TiVO₄ [No. 5] was studied in r²SCAN+U, where its density of states effective mass for electrons equals 1.4 m0, its effective density of states in the conduction band at 300 K equals 4.1e+19 cm^-3, its energy difference from the first conduction band to the next with the same spin equals 0.05 eV, its E_CBM(opposite spin) − E_CBM equals 0.59 eV, its hole effective mass equals 2.2 m0 and its hole density-of-states effective mass equals 1.4 m0.

ZrIn₂Al [No. 119] was studied in r²SCAN, where its interband ε2 averaged over 800–2500 nm equals 15.

Within r²SCAN, BaMg₂Sn₂ [No. 129] is found to have a ratio of the two largest principal plasma energies (smaller/larger) of 1, a solar-weighted absorptance of a planar surface of 52 %, a visible light transmission (VLT) at 10 nm film thickness of 20 %, a localized surface plasmon resonance quality factor −ε1/ε2 at 633 nm of 0.00, a R(633 nm) of 50 % and a reflectivity difference ΔR between polarisations at λ = 633 nm of 7 points.

Within r²SCAN, Ba₃Pd₇Au₂ [No. 166] is found to have a maximum ρλ over the transport axes of 62.0 ×10⁻¹⁶ Ω m².

the (001) ordered Hf₀.₅Ti₀.₅O₂ surface [No. 119] (terminated by O over Hf, from the bulk band edges) was studied in HSE, where its surface electron affinity (EA) equals 3.80 eV.

the CdCN₂(01-12) [R-3m]/BiOCl(001) [P4/nmm] heterointerface was studied in r²SCAN+rVV10 with HSE06 band edges, where its valence band offset of CdCN₂ with respect to BiOCl equals 3.12 eV.

Within r²SCAN, the (100) iron(III) arsenate surface [No. 31] (film thickness 8.7 Å) (remark: not the ground state) is found to have a magnetic moment per atom of 0.83 Bohr magnetons per atom.

In substituting for Zn in Ag₂ZnSiS₄ [No. 7] (1 out of 4) was studied in LDA (remark: doubtful: the moment doesn't fit the electron count, so bands are partly filled on this k-mesh), where its net spin magnetic moment per cell equals 0.830 μ_B and its maximum local spin moment equals 0.328 μ_B.